| crystal | space group | method | result |
|---|---|---|---|
| AgInSTe | R3m | SevenNet-l3i5 (machine-learned potential) | unit cell volume (hexagonal axes, Z = 3) 287.8 Å³; volume per atom 23.98 Å³ |
| L12 Fe$_{3}$Ge | - | revTPSS | unit cell volume 46.11 Å³; number of formula units Z 1; volume per atom 11.53 Å³ |
| SrPbSn$_{2}$O$_{6}$ | I-42m, #121 | MACE-MPA-0 (machine-learned potential) | unit cell volume 276.6 Å³; number of atoms in the cell 20; volume per atom 13.83 Å³ |
| samarium orthoborate | Pnma, #62 | PBE | unit cell volume (20 atoms) 231.8 Å³ |